DFT results

- KBaHgAs (potassium barium mercury arsenide) in F-43m: HSE06 hybrid DFT calculated direct gap Eg^dir 1.55 eV
- Zr2Se in C2/m: r2SCAN meta-GGA electronic DOS at the Fermi energy 0.78 per eV per atom
- K-Na-Tl compound K8Na3Tl13 in R-3m, neutral sodium on the thallium site (next to 5 K, 1 Na and 6 Tl), 24-atom cell, from the pure elements: DFT (PBEsol) E_form 0.52 eV
- CuAu-ordered InAlAs2 in P-4m2, Al vacancy: r2SCAN+rVV10 with HSE06 band edges (remark: further charges may be stable) number of unpaired spins in charge state +1 0.00, number of unpaired spins in charge state -2 1, number of unpaired spins in charge state -3 0.00
- 1T-VSe2 in P-3m1, +0.8% biaxial strain in the (0001) plane: HSE06+D3(BJ) lowest zone-centre optic mode frequency (negative when imaginary) 153.4 cm⁻¹
- Ti3IrC (titanium iridium carbide) in Imma: r2SCAN meta-GGA interband contribution to ε2 at 3 eV 18, interband contribution to ε2 at 5 eV 11
- AsTeCl in P3m1, at 300 K: r2SCAN+rVV10 frequency below which phonons contribute 50% of κL in 100 nm grains 53 cm⁻¹, frequency below which phonons contribute 90% of κL in 100 nm grains 135 cm⁻¹
- Bi2ZnSe4 (bismuth zinc selenide) in C2/m: r2SCAN + SOC SOC-induced valence-band spin splitting 0.00 meV, valence-band spin-splitting coefficient α 0.00 eV Å, conduction band spin-splitting energy 0.00 meV, spin-splitting coefficient αCB 0.00 eV Å